Simulation summary

NaCd2AlS4 [I-42m] by vdW-DF3-opt2 (remark: without LO-TO splitting) => ω_max(Γ) 435 cm^-1